Simulation summary

According to PBEsol, LiFe6Si3Ge (R3m) has a conventional cell volume (hexagonal axes, 33 atoms) of 387.6 Å³ and a volume per atom of 11.75 Å³.